Computed values

monoclinic InSiI5 [P21/m] | r2SCAN+rVV10 | unit cell volume: 565.7 Å³ | number of formula units Z: 2
triclinic Al9Ni2Ti [P-1] | MEAM (force field) | unit cell volume (12 atoms): 179.2 Å³